Task: estimate the r2SCAN+rVV10 result for trigonal TiAl2AuS5 (P3m1, No. 156).
Answer: unit cell volume 172.5 Å³ and number of formula units Z 1

Task: estimate the DFT (r2SCAN) result for tetragonal In3SrGe (I4mm, No. 107).
Answer: unit cell volume (Z = 2) 277.4 Å³

Q: What does DFT (r2SCAN) give for trigonal V2Si2O9 (P-3m1, No. 164)?
A: The unit cell volume (13 atoms) is 213.2 Å³ and the volume per atom is 16.40 Å³.

Q: What does DFT (PBEsol) give for cubic InCuPdZr (F-43m, No. 216)?
A: The unit cell volume is 268.2 Å³ and the number of atoms in the cell is 16.

Task: estimate the AM05 result for NaAuO2 (Cmcm).
Answer: unit cell volume 248.4 Å³ and number of formula units Z 4

Task: estimate the DFT (PBEsol) result for cubic ZrN (F-43m, No. 216).
Answer: unit cell volume 119.5 Å³ and number of formula units Z 4

Task: estimate the DFT (r2SCAN) result for triclinic Al5Pd2NiCo2 (P-1, No. 2).
Answer: unit cell volume (20 atoms) 252.0 Å³ and volume per atom 12.60 Å³

Task: estimate the DFT (r2SCAN) result for orthorhombic Al3InSb4 (Pmm2, No. 25).
Answer: unit cell volume (8 atoms) 237.2 Å³

Task: estimate the DFT (r2SCAN) result for Sc2Au2Sn (P4/mbm).
Answer: unit cell volume 203.5 Å³, number of atoms in the cell 10 and volume per atom 20.35 Å³

Q: What does DFT (PBE) give for Mg5Zn3S8 (R3m)?
A: The unit cell volume (hexagonal axes) is 843.2 Å³ and the number of formula units Z is 3.

Task: estimate the MACE-MPA-0 (machine-learned potential) result for monoclinic Al2GaAs3 (Cm, No. 8).
Answer: unit cell volume 281.8 Å³ and number of atoms in the cell 12

Q: What does DFT (PBEsol) give for rhombohedral AlIn3As4 (R3m, No. 160)?
A: The unit cell volume (hexagonal axes) is 644.2 Å³ and the number of formula units Z is 3.

Q: What does r2SCAN+rVV10 give for monoclinic In2Sc3KSe2S4 (C2/m, No. 12)?
A: The unit cell volume (Z = 2) is 560.6 Å³.

Task: estimate the EAM (force field) result for orthorhombic NiAlCo2 (Pmmm, No. 47).
Answer: unit cell volume 49.11 Å³ and number of formula units Z 1

Task: estimate the AM05 result for monoclinic AuO (P2_1/c, No. 14).
Answer: unit cell volume 112.8 Å³ and number of formula units Z 4

Q: What does PW91 give for Sr2LaRuO6 (R-3) (remark: not the ground state)?
A: The unit cell volume (hexagonal axes) is 451.5 Å³ and the number of atoms in the cell is 30.

Q: What does PET-OMat-S (machine-learned potential) give for orthorhombic VCu2BaS4 (I222, No. 23)?
A: The unit cell volume is 368.2 Å³ and the number of atoms in the cell is 16.

Q: What does r2SCAN+rVV10 give for rhombohedral MoCa3O6 (R-3, No. 148)?
A: The unit cell volume (hexagonal axes, 60 atoms) is 819.6 Å³.

Q: What does PET-OMat-S (machine-learned potential) give for orthorhombic GaIn2As3 (Imm2, No. 44)?
A: The unit cell volume is 331.3 Å³ and the number of formula units Z is 2.

Q: What does DFT (PBEsol) give for tetragonal SnMgCa2N (P4/mmm, No. 123)?
A: The unit cell volume (5 atoms) is 103.2 Å³.

Task: estimate the r2SCAN+D3(BJ)-ATM result for tetragonal InMg2Pt3 (P4/mmm, No. 123).
Answer: unit cell volume 96.98 Å³ and number of atoms in the cell 6

Q: What does DFT (PBEsol) give for tetragonal Cu4ZrHf3 (P4/mmm, No. 123)?
A: The unit cell volume is 131.2 Å³, the number of atoms in the cell is 8 and the volume per atom is 16.40 Å³.

Q: What does r2SCAN+rVV10 give for monoclinic HfP2Se7 (C2/m, No. 12)?
A: The unit cell volume (Z = 4) is 1046 Å³.

Task: estimate the DFT (r2SCAN) result for SrAu2Cu (R-3m).
Answer: unit cell volume (hexagonal axes, Z = 3) 271.9 Å³